Computed values

Task: estimate the a sum over the Fermi surface (r²SCAN on LDA's structure, without spin-orbit coupling) result for Na3NiGe3 (Cmcm, orthorhombic).
Answer: mean plasma frequency 2.79 eV, lowest plasma frequency of any direction 0.79 eV, highest plasma frequency of any direction 4.65 eV, root-mean-square Fermi velocity 5.41 10⁵ m/s, resistivity times mean free path 35.6 10⁻¹⁶ Ω m² and resistivity times mean free path, along the best axis 12.9 10⁻¹⁶ Ω m²